Simulation summary

When the Ni-Rh-Ga compound Ni3RhGa4 (R3) is calculated with DFT-r2SCAN, the volume of the unit cell (hexagonal axes) is 306.5 Å³ and the number of atoms in the cell is 24.
When scandium zirconium gallium oxide (Sc2ZrGaO) (P4/mmm) is calculated with MACE-MPA-0 (machine-learned potential), the volume of the unit cell (Z = 1) is 85.09 Å³.
When clinopyroxene CrGe2LiO6 (P2_1/c) is calculated with DFT-r2SCAN, the conventional cell volume is 434.8 Å³, the number of formula units Z is 4 and the volume per atom is 10.87 Å³.
We ran DFT (LDA) on Cd2CsLi2RbTe4 (C222) and found that its unit-cell volume is 603.5 Å³ and its number of formula units Z is 2.
When GeMg3O5 (Pmma) is calculated with DFT-r2SCAN, the cell volume V is 366.8 Å³ and the number of formula units Z is 4.
When hafnium cobalt germanide (Hf3CoGe2) (Pnma) is calculated with DFT-PBEsol, the cell volume (Z = 4) is 415.9 Å³.
We ran DFT-PBEsol on the Nb-Rh-Co-Ni compound NbRhCo3Ni (R3m) and found that its volume of the conventional unit cell (hexagonal axes) is 214.8 Å³, its number of formula units Z is 3 and its volume per atom is 11.93 Å³.
We ran PBE+SOC on L12 LaSn3 (Pm-3m) and found that its unit cell volume is 111.6 Å³ and its number of atoms in the cell is 4.
We ran DFT-r2SCAN on GeSc4Te3 (C2/m) and found that its unit cell volume is 391.4 Å³, its number of formula units Z is 2 and its volume per atom is 24.46 Å³.
We ran DFT-HSE06 on thorium hafnium oxide (ThHf2O6) (Pbcn) and found that its volume of the conventional unit cell (Z = 4) is 475.6 Å³ and its volume per atom is 13.21 Å³.
We ran HSE06+D3 on the Fe-Mn-Ga compound Fe2MnGa (Fm-3m) and found that its volume of the conventional unit cell (Z = 4) is 213.3 Å³ and its volume per atom is 13.33 Å³.
We ran mBEEF on CsMg4SbP2 (P4/mmm) and found that its conventional cell volume (8 atoms) is 223.1 Å³ and its volume per atom is 27.88 Å³.
When cobalt germanide (CoGe2) (Pnnm) is calculated with DFT-PBEsol, the conventional cell volume is 88.55 Å³ and the number of formula units Z is 2.
When VW3 (Immm) is calculated with DFT-r2SCAN, the unit cell volume is 121.8 Å³, the number of atoms in the cell is 8 and the volume per atom is 15.22 Å³.
We ran DFT-r2SCAN on TiCr2Ir3 (P2/c) and found that its unit cell volume is 168.7 Å³ and its number of atoms in the cell is 12.
When Y3Pd3CdIn2 (Amm2) is calculated with DFT-PBEsol, the cell volume is 378.2 Å³ and the number of atoms in the cell is 18.